Calculated properties

[WC] half-Heusler TbNiBi (remark: other calculations of this phase find no net moment): total magnetic moment = 5.98 μB per formula unit
[r2SCAN] hexagonal terbium hydroxide (remark: 4f moments left out): net magnetic moment = 0.00 μB per formula unit
[r²SCANh] Lu2ZnHfO6 (Pna2_1): magnetic moment = 0.00 μB/formula unit
[PBEsol] copper(II) sulfate (Pmn2_1) (remark: another spin order may be lower): magnetic moment per formula unit = 0.57 μB
[PBE] Ta2NbB6 (P6/mmm): total magnetic moment per formula unit = 0.00 μB
[r2SCAN] Ca2RhRuO6 (P2_1/c): total spin moment = 3.0 μB per formula unit
[r²SCAN+rVV10] BaLaCuS3 (Cmcm): magnetic moment = 0.00 μB/formula unit
[r2SCAN] Y13Mg2 (P-1): magnetic moment per formula unit = 0.00 μB
[PBEsol+SOC] Ti2Mn4Al3 (P-3m1) (remark: other calculations of this phase find no net moment): total magnetic moment per formula unit = 3.00 μB
[r2SCAN] LaAgBiSb (P4/nmm): magnetic moment = 0.00 μB/formula unit
[PBEsol] HfW2VO8 (P2/m) (remark: another spin order may be lower): total spin moment = 4.98 μB per formula unit
[WC] MgNiO2 (Pmmm): magnetic moment = 0.00 μB per formula unit
[r2SCAN] lanthanum indate (C2/m): magnetic moment = 0.00 μB/formula unit
[r²SCAN+U] BaSm2NiO5 (Immm) (remark: 4f moments left out): net moment = 0.00 μB/formula unit
[r²SCAN+rVV10] cesium selenide (Fm-3m): net moment per formula unit = 0.00 μB
[r2SCAN] CsCuSe (Cmcm): net magnetic moment per f.u. = 0.00 Bohr magnetons
[r2SCAN] La10Si3Sb3 (P-62m): total spin moment = 6.33 μB per formula unit
[r²SCAN+rVV10] RbNpAu2Sb2 (P-3m1): net magnetic moment per f.u. = 4.07 Bohr magnetons
[PBEsol] Mn3SnN (R-3m): magnetic moment per formula unit = 0.00 μB
[r2SCAN] Ti4Co5Al (P4/mmm): magnetic moment per formula unit = 3.81 μB
[r²SCAN+U] BaMnF6 (Fm-3m): magnetic moment per formula unit = 0.00 μB
[r2SCAN] Ca3NiMnO6 (R-3c) (remark: the magnetic order is undecided): magnetic moment per formula unit = 1.00 μB
[r²SCAN+rVV10] LaInSe2 (Amm2): total magnetic moment = 0.00 μB/formula unit
[r2SCAN] FeRhPt2 (I4/mmm): total moment μ_tot = 5.11 μB per formula unit
[r2SCAN] Nd4Ti26N39 (C2/m) (remark: 4f moments left out): total spin moment = 0.00 μB/formula unit
[r2SCAN] Sr5Ti8Sn3O24 (Pmm2): total magnetic moment = 0.00 μB/formula unit
[r2SCAN] Rh2BeSi (Fm-3m): total moment μ_tot = 0.00 μB per formula unit
[r2SCAN] Sc3Sn (P6_3/mmc): magnetic moment = 2.38 μB/formula unit
[r2SCAN] MgCdZnO3 (P3m1): total magnetic moment per formula unit = 0.04 μB
[r2SCAN] ZrNiPt2 (Cmcm): magnetic moment per formula unit = 0.00 μB
[r²SCAN+U] Mn4OF6 (P42/nmc): net magnetic moment = 0.00 μB per formula unit
[r2SCAN] V2Co (P-3m1) (remark: doubtful; another spin order may be lower): net magnetic moment per f.u. = 1.15 Bohr magnetons